First-principles data

When Al0.5Ga0.5As (alloy, F-43m) is measured, the thermal conductivity is 11 W/(m K) (alloy). When CuAu-I GaAlAs2 is calculated with PBEsol, the lowest optical phonon at the zone centre (negative if imaginary) is 83.35 cm⁻¹, the mean lattice thermal conductivity at 300 K is 35.90 W/(m K), the lattice thermal conductivity across the c axis at 300 K is 37.68 W/(m K), the lattice thermal conductivity along the c axis at 300 K is 32.35 W/(m K) and the mean lattice thermal conductivity at 300 K with a single isotope of each element is 36.39 W/(m K).

When GaAl3N4 (P-4m2) (+2% uniaxial strain along [001]) is calculated with PET-OMAD-S (machine-learned potential), the lowest optical phonon at the zone centre (negative if imaginary) is 172.4 cm⁻¹.

We ran PBE on RuWMo2 (Fm-3m) and found that its lowest optical phonon at the zone centre (negative if imaginary) is -51.06 cm⁻¹.

When trigonal BeSnS2 (P3m1) is calculated with PET-MAD-S 1.6 (machine-learned potential), the lowest optical phonon at the zone centre (negative if imaginary) is 63.97 cm⁻¹.

When tetragonal NiCuAl (I4mm) is calculated with MACE-MPA-0 (machine-learned potential), the lowest optical phonon at the zone centre (negative if imaginary) is 187.3 cm⁻¹.

We ran PBEsol on A-La2O3 and found that its lowest optical phonon at the zone centre (negative if imaginary) is 103.9 cm⁻¹, its mean lattice thermal conductivity at 300 K is 3.936 W/(m K), its lattice thermal conductivity across the c axis at 300 K is 3.927 W/(m K), its lattice thermal conductivity along the c axis at 300 K is 3.954 W/(m K) and its mean lattice thermal conductivity at 300 K with a single isotope of each element is 3.937 W/(m K).

When tetragonal InAl2NAs2 (I-4m2) is calculated with PBE, the lowest optical phonon at the zone centre (negative if imaginary) is 57.47 cm⁻¹.

When MoAl (Cmmm) (+4.5% uniaxial strain along [100], other dimensions held) is calculated with r²SCAN, the lowest optical phonon at the zone centre (negative if imaginary) is 106.7 cm⁻¹.

We ran PET-OMat-S (machine-learned potential) on hexagonal Mo3Rh (P-6m2) and found that its lowest optical phonon at the zone centre (negative if imaginary) is -67.10 cm⁻¹.

When rhombohedral In2TeS (R-3m) is calculated with MACE-MPA-0 (machine-learned potential), the lowest optical phonon at the zone centre (negative if imaginary) is 58.88 cm⁻¹.

We ran PBE+D3(BJ) on trigonal Mg2PI (P3m1) and found that its lowest optical phonon at the zone centre (negative if imaginary) is 50.82 cm⁻¹.

When a two-dimensional (2D) nanosheet of Sb2SeTe2 is calculated with r²SCAN, the lowest optical phonon at the zone centre (negative if imaginary) is 41.87 cm⁻¹.

When NiAg (I41/amd) is calculated with PET-OMat-S (machine-learned potential), the lowest optical phonon at the zone centre (negative if imaginary) is 128.1 cm⁻¹.

We ran PET-MAD-S 1.6 (machine-learned potential) on Ta3Sn (Pm-3n) and found that its lowest optical phonon at the zone centre (negative if imaginary) is 59.53 cm⁻¹.

We ran PBEsol+D3(BJ) on LiAlSi (F-43m) (-2% biaxial strain in the (110) plane) and found that its lowest optical phonon at the zone centre (negative if imaginary) is 367.0 cm⁻¹.

When cubic NaAg2 (Fd-3m) is calculated with SevenNet-0 (machine-learned potential), the lowest optical phonon at the zone centre (negative if imaginary) is 38.33 cm⁻¹.